When Ga₃₄Ge₃S₃₅ (Cm, monoclinic) is calculated with HSE06+D3, the enthalpy of formation is -0.68 eV per atom.

We ran r²SCAN+U on BaMnO3 (P63cm) and found that its enthalpy of formation is -2.54 eV per atom.

We ran DFT (r2SCAN) on BaSi(AsO₄)₂ (C2/m, monoclinic) and found that its enthalpy of formation is -2.15 eV per atom.

We ran DFT (r2SCAN) on Y₃Rh₄P₄ (Immm, orthorhombic) and found that its enthalpy of formation is -1.29 eV per atom.